Calculated properties

| crystal | space group | method | result |
|---|---|---|---|
| Cd1 Cs2 F6 Li2 | C2/m | DFT-r2SCAN | E_hull 64 meV per atom; cohesive energy per atom 3.85 eV atom⁻¹; volumetric mass density 4.41 g/cm^3 |
| Cl8 Na2 Np1 Sr1 | P2/m | r2SCAN+rVV10 | E_hull 57 meV per atom; cohesive energy per atom 3.95 eV atom⁻¹; volumetric mass density 3.17 g/cm^3; ΔHf (incl. SOC) -2.317 eV atom⁻¹ |